Computed values

[DFT (PBEsol)] hexagonal Cd2AsCl (P-6m2, hexagonal): cell volume V (4 atoms) = 93.78 Å³, volume per atom = 23.44 Å³
[PET-OMat-S (machine-learned potential)] MnPtNiIn (F-43m): unit cell volume (Z = 4) = 245.9 Å³, volume per atom = 15.37 Å³